Experimentally, unstrained ZnSe (F-43m) has a band gap of 2.67 eV (300 K, direct). PBE+D3 gives zinc-blende ZnSe [No. 216] ((001) plane strained biaxially by -0.8%) a calculated band gap Eg of 1.31 eV.